| Crystal | Space group | Functional | Remark | Total magnetic moment per formula unit [μB] |
|---|---|---|---|---|
| tetragonal Mo5Co4Nb | No. 123 | GAM | another spin order may be lower | 8.27 |
| Ge2As2SeCl4 | Imm2 | r2SCAN+D4 | - | 0.00 |
| VLiSi2O6 clinopyroxene | No. 15 | rVV10 | other calculations of this phase find no net moment | 2.0 |
| Li2V3TeO8 | P63mc | PBE+U | - | 0.00 |
| monoclinic SnHoF7 | No. 4 | r2SCAN0 | 4f moments left out | 0.00 |
| Ti4AlSiC2 | P-6m2 | DFT-PBEsol | - | 0.00 |
| rhombohedral In2SeS | No. 160 | r2SCAN+rVV10 | - | 0.00 |
| CuZn2(BC4N4)3(CN)4 | Cm | r2SCAN+rVV10 | - | 0.00 |
| CsCrCl2F | Cc | r2SCAN+U+rVV10 | - | 0.00 |
| C40 TaSi2 | P6222 | DFT-r2SCAN | - | 0.00 |
| monoclinic Mn4CoO8 | No. 12 | r2SCAN+U | - | 15.00 |
| tetragonal FeScO3 | No. 99 | DFT-HSE06 | - | 0.00 |
| Mo6Co7 | R-3m | DFT-r2SCAN | - | 11.60 |
| LuMo3B8 | P6/mmm | DFT-r2SCAN | - | 0.00 |
| Rb2NiVS4 | Fddd | r2SCAN+rVV10 | - | 0.00 |
| Mg7Ge9O24 | R3 | DFT-r2SCAN | - | 0.00 |
| Zn3BeTe4 | P-43m | DFT-r2SCAN | - | 0.00 |
| Sr3GaGe3 | Imm2 | DFT-r2SCAN | - | 0.00 |
| cubic WZr3C4 | No. 221 | DFT-r2SCAN | - | 0.00 |
| rhombohedral Al8Pd6Mg | No. 148 | DFT-r2SCAN | - | 0.00 |
| rhombohedral SiO2 | No. 155 | DFT-PBEsol | - | 0.00 |
| tetragonal AuYLa2 | No. 99 | DFT-r2SCAN | - | 0.00 |
| stannite SnCoAg2S4 | - | PBEsol+U | - | 0.00 |
| Re2Se3S | P-1 | DFT-r2SCAN | - | 0.00 |